- YbCuSi (P6<sub>3</sub>/mmc): r²SCAN reflectance at a wavelength of 450 nm 58 %, reflectance at a wavelength of 550 nm 67 %, reflectance at a wavelength of 633 nm 72 %, reflectance at a wavelength of 650 nm 73 %
- BaPdCuIn (R3m): r²SCAN reflectance at a wavelength of 450 nm 45 %, reflectance at a wavelength of 550 nm 47 %, reflectance at a wavelength of 633 nm 54 %, reflectance at a wavelength of 650 nm 55 %
- SbSe (Imm2): r2SCAN+rVV10 reflectance at a wavelength of 450 nm 53 %, reflectance at a wavelength of 550 nm 44 %, reflectance at a wavelength of 633 nm 42 %, reflectance at a wavelength of 650 nm 42 %
- CaPd<sub>7</sub>Bi<sub>2</sub> (I4/mmm): r²SCAN reflectance at a wavelength of 450 nm 52 %, reflectance at a wavelength of 550 nm 59 %, reflectance at a wavelength of 633 nm 58 %, reflectance at a wavelength of 650 nm 57 %
- ZnGa<sub>3</sub>Al (P-1): r²SCAN reflectance at a wavelength of 450 nm 87 %, reflectance at a wavelength of 550 nm 85 %, reflectance at a wavelength of 633 nm 83 %, reflectance at a wavelength of 650 nm 83 %
- Fe<sub>2</sub>CoB<sub>2</sub> (P4/mbm): r²SCAN reflectance at a wavelength of 450 nm 51 %, reflectance at a wavelength of 550 nm 51 %, reflectance at a wavelength of 633 nm 53 %, reflectance at a wavelength of 650 nm 53 %
- ZnInGa (F-43m): r²SCAN reflectance at a wavelength of 450 nm 83 %, reflectance at a wavelength of 550 nm 86 %, reflectance at a wavelength of 633 nm 87 %, reflectance at a wavelength of 650 nm 87 %
- FeRh<sub>4</sub>Ge<sub>2</sub> (R-3m): r²SCAN reflectance at a wavelength of 450 nm 51 %, reflectance at a wavelength of 550 nm 55 %, reflectance at a wavelength of 633 nm 56 %, reflectance at a wavelength of 650 nm 55 %
- BaIn<sub>6</sub>Bi<sub>4</sub> (P-6m2): r2SCAN+rVV10 reflectance at a wavelength of 450 nm 65 %, reflectance at a wavelength of 550 nm 64 %, reflectance at a wavelength of 633 nm 66 %, reflectance at a wavelength of 650 nm 65 %
- ZrNb2C3 (Immm): r²SCAN reflectance at a wavelength of 450 nm 32 %, reflectance at a wavelength of 550 nm 30 %, reflectance at a wavelength of 633 nm 37 %, reflectance at a wavelength of 650 nm 39 %
- Li<sub>8</sub>CdTl<sub>3</sub> (Cm): r²SCAN reflectance at a wavelength of 450 nm 44 %, reflectance at a wavelength of 550 nm 53 %, reflectance at a wavelength of 633 nm 64 %, reflectance at a wavelength of 650 nm 65 %
- Zr<sub>6</sub>CBi (R-3): r²SCAN reflectance at a wavelength of 450 nm 51 %, reflectance at a wavelength of 550 nm 52 %, reflectance at a wavelength of 633 nm 51 %, reflectance at a wavelength of 650 nm 52 %
- SrPdZn (P-6m2): r²SCAN reflectance at a wavelength of 450 nm 49 %, reflectance at a wavelength of 550 nm 62 %, reflectance at a wavelength of 633 nm 58 %, reflectance at a wavelength of 650 nm 57 %
- Pd<sub>3</sub>Au<sub>2</sub>Zn<sub>2</sub> (C2/m): r²SCAN reflectance at a wavelength of 450 nm 53 %, reflectance at a wavelength of 550 nm 56 %, reflectance at a wavelength of 633 nm 57 %, reflectance at a wavelength of 650 nm 57 %
- Hf<sub>5</sub>SnSb<sub>2</sub> (I4/mcm): r²SCAN reflectance at a wavelength of 450 nm 43 %, reflectance at a wavelength of 550 nm 46 %, reflectance at a wavelength of 633 nm 50 %, reflectance at a wavelength of 650 nm 50 %
- TiFe4Sn (F-43m): r²SCAN reflectance at a wavelength of 450 nm 54 %, reflectance at a wavelength of 550 nm 54 %, reflectance at a wavelength of 633 nm 57 %, reflectance at a wavelength of 650 nm 59 %
- Pd<sub>2</sub>PtSn (P4/mmm): r²SCAN reflectance at a wavelength of 450 nm 63 %, reflectance at a wavelength of 550 nm 67 %, reflectance at a wavelength of 633 nm 67 %, reflectance at a wavelength of 650 nm 67 %
- CaNi<sub>2</sub>Ge (Pmmn): r²SCAN reflectance at a wavelength of 450 nm 48 %, reflectance at a wavelength of 550 nm 51 %, reflectance at a wavelength of 633 nm 55 %, reflectance at a wavelength of 650 nm 56 %
- NiAuAs<sub>4</sub> (P2<sub>1</sub>/c): r²SCAN reflectance at a wavelength of 450 nm 62 %, reflectance at a wavelength of 550 nm 60 %, reflectance at a wavelength of 633 nm 58 %, reflectance at a wavelength of 650 nm 58 %
- ZrTaCo2 (Amm2): r²SCAN reflectance at a wavelength of 450 nm 55 %, reflectance at a wavelength of 550 nm 53 %, reflectance at a wavelength of 633 nm 57 %, reflectance at a wavelength of 650 nm 57 %
- Sc<sub>4</sub>GaSnN (Cmcm): r²SCAN reflectance at a wavelength of 450 nm 41 %, reflectance at a wavelength of 550 nm 43 %, reflectance at a wavelength of 633 nm 48 %, reflectance at a wavelength of 650 nm 49 %
- Y<sub>2</sub>Ru<sub>3</sub>Ge (R-3m): r²SCAN reflectance at a wavelength of 450 nm 53 %, reflectance at a wavelength of 550 nm 57 %, reflectance at a wavelength of 633 nm 63 %, reflectance at a wavelength of 650 nm 64 %
- Ta<sub>2</sub>PtSe<sub>2</sub>S<sub>4</sub> (C2/m): r2SCAN+rVV10 reflectance at a wavelength of 450 nm 34 %, reflectance at a wavelength of 550 nm 32 %, reflectance at a wavelength of 633 nm 30 %, reflectance at a wavelength of 650 nm 30 %
- Nb<sub>6</sub>RuPt (Pm-3): r²SCAN reflectance at a wavelength of 450 nm 64 %, reflectance at a wavelength of 550 nm 68 %, reflectance at a wavelength of 633 nm 68 %, reflectance at a wavelength of 650 nm 68 %
- Ba<sub>2</sub>Ni<sub>4</sub>InSn (P-3m1): r²SCAN reflectance at a wavelength of 450 nm 49 %, reflectance at a wavelength of 550 nm 51 %, reflectance at a wavelength of 633 nm 47 %, reflectance at a wavelength of 650 nm 46 %
- ZrNi<sub>6</sub>Si<sub>4</sub> (P-6m2): r²SCAN reflectance at a wavelength of 450 nm 46 %, reflectance at a wavelength of 550 nm 45 %, reflectance at a wavelength of 633 nm 49 %, reflectance at a wavelength of 650 nm 49 %
- Pd<sub>12</sub>Zn<sub>3</sub>As (P4/mmm): r²SCAN reflectance at a wavelength of 450 nm 62 %, reflectance at a wavelength of 550 nm 62 %, reflectance at a wavelength of 633 nm 65 %, reflectance at a wavelength of 650 nm 65 %
- BaNi<sub>2</sub>In<sub>5</sub> (Immm): r²SCAN reflectance at a wavelength of 450 nm 55 %, reflectance at a wavelength of 550 nm 50 %, reflectance at a wavelength of 633 nm 54 %, reflectance at a wavelength of 650 nm 56 %
- Pr<sub>6</sub>Pd<sub>13</sub>Cd<sub>4</sub> (Im-3m): r²SCAN reflectance at a wavelength of 450 nm 52 %, reflectance at a wavelength of 550 nm 52 %, reflectance at a wavelength of 633 nm 54 %, reflectance at a wavelength of 650 nm 56 %
- BaY<sub>4</sub>Zn<sub>5</sub> (P4/mmm): r²SCAN reflectance at a wavelength of 450 nm 50 %, reflectance at a wavelength of 550 nm 50 %, reflectance at a wavelength of 633 nm 52 %, reflectance at a wavelength of 650 nm 51 %
- Ti2V2C3 (C2/m): r²SCAN reflectance at a wavelength of 450 nm 44 %, reflectance at a wavelength of 550 nm 47 %, reflectance at a wavelength of 633 nm 51 %, reflectance at a wavelength of 650 nm 52 %
- Ti3SnC (Cmcm): r²SCAN reflectance at a wavelength of 450 nm 47 %, reflectance at a wavelength of 550 nm 47 %, reflectance at a wavelength of 633 nm 44 %, reflectance at a wavelength of 650 nm 45 %